- cubic PrCd [Pm$\bar{3}$m]: r2SCAN slope of ω(P) for the highest-energy phonon 4.3 cm-1/GPa, mode Grüneisen parameter of the highest-frequency phonon 2.10, minimum mode Grüneisen parameter γ$_{min}$ (ω ≥ 50 cm-1) 2.1, B$_0$ 50 GPa
- tetragonal Sc$_2$Rh$_5$GaB$_2$ [P4/mbm], aluminum dopant on a boron site, on 1 of 8 sublattice sites: PET-MAD-S 1.6 (machine-learned potential) energy of substitution 0.5 eV
- Hf$_{0.259}$Zr$_{0.741}$Se$_2$ [P$\bar{3}$m1], random substitutional alloy: HSE06 calculated E$_g$ (with SOC) 0.84 eV, calculated minimum direct band gap over the sampled k-points 1.89 eV, calculated band gap bowing parameter 0.08 eV
- orthorhombic Zr$_6$Co$_2$Sn [Immm]: r2SCAN Zr 4d projected DOS at the Fermi level (states/eV per Zr atom) 1.06, Co 3d projected DOS at the Fermi level (states/eV per Co atom) 0.68, Sn 5s projected DOS at the Fermi level (states/eV per Sn atom) 0.017, Sn 5p projected DOS at the Fermi level (states/eV per Sn atom) 0.24